## zirconium carbide (Zr₃C₂) (Fddd, no. 70)
DFT-r2SCAN results
modulus of rigidity: 112 GPa
modulus of elasticity: 273 GPa
Poisson's ratio: 0.22
mass per unit volume: 6.28 g/cm³
hydrostatic bulk modulus: 162 GPa
universal anisotropy factor AU: 0.06

## Sr-Zn compound Sr₃Zn₂ (P4/mbm, no. 127)
DFT-r2SCAN results
modulus of rigidity: 8.1 GPa
modulus of elasticity: 21.6 GPa
Poisson's ratio: 0.34
mass per unit volume: 3.72 g/cm³
hydrostatic bulk modulus: 22.3 GPa
universal anisotropy factor AU: 6.3

## Sc-Rh-Au compound Sc₂Rh₃Au₃ (Pmmm, no. 47)
DFT-r2SCAN results
modulus of rigidity: 73 GPa
modulus of elasticity: 192 GPa

## La2N2Se (C2/c)
DFT-r2SCAN results
modulus of rigidity: 50.7 GPa
modulus of elasticity: 127 GPa
Poisson's ratio: 0.25
mass per unit volume: 6.35 g/cm³
hydrostatic bulk modulus: 83.2 GPa
universal anisotropy factor AU: 0.34

## iron copper germanide (Fe₂CuGe₂) (Pmma, no. 51)
DFT-r2SCAN results
modulus of rigidity: 73 GPa
modulus of elasticity: 181 GPa

## Ca2In3Bi3 (Pmmm)
r2SCAN+rVV10 results
modulus of rigidity: 11.8 GPa
modulus of elasticity: 32.4 GPa
Poisson's ratio: 0.38
mass per unit volume: 7.74 g/cm³
hydrostatic bulk modulus: 43.7 GPa
universal anisotropy factor AU: 0.86

## Y-Cu-In compound YCuIn (P6̄2m, no. 189)
DFT-r2SCAN results
modulus of rigidity: 48.0 GPa
modulus of elasticity: 121 GPa
Poisson's ratio: 0.26
mass per unit volume: 7.07 g/cm³
hydrostatic bulk modulus: 83.0 GPa
universal anisotropy factor AU: 0.91

## Ta-Pd-Cu compound TaPdCu₄ (F4̄3m, no. 216)
DFT-r2SCAN results
modulus of rigidity: 90.7 GPa
modulus of elasticity: 237 GPa
Poisson's ratio: 0.30
mass per unit volume: 11.7 g/cm³
hydrostatic bulk modulus: 201 GPa
universal anisotropy factor AU: 0.00

## Bi₆ZnO₁₆S₂ (C2, no. 5)
DFT-r2SCAN results
modulus of rigidity: 29.0 GPa
modulus of elasticity: 73.6 GPa
Poisson's ratio: 0.27
mass per unit volume: 7.54 g/cm³
hydrostatic bulk modulus: 51.7 GPa
universal anisotropy factor AU: 0.48

## yttrium cobalt manganese oxide (Y₂CoMnO₆) (P2₁/c, no. 14)
r2SCAN+U results
modulus of rigidity: 85.6 GPa
modulus of elasticity: 223 GPa
Poisson's ratio: 0.30
mass per unit volume: 5.86 g/cm³
hydrostatic bulk modulus: 190 GPa
universal anisotropy factor AU: 0.15

## Cu-Ag-Zn compound CuAg₃Zn₄ (P4/mmm, no. 123)
DFT-r2SCAN results
modulus of rigidity: 29.6 GPa
modulus of elasticity: 81.8 GPa
Poisson's ratio: 0.38
mass per unit volume: 9.13 g/cm³
hydrostatic bulk modulus: 112 GPa
universal anisotropy factor AU: 8.7

## Ba-Ni-In compound BaNi₄In₆ (I4̄2m, no. 121)
DFT-r2SCAN results
modulus of rigidity: 47.3 GPa
modulus of elasticity: 119 GPa
Poisson's ratio: 0.26
mass per unit volume: 7.91 g/cm³
hydrostatic bulk modulus: 81.6 GPa
universal anisotropy factor AU: 0.12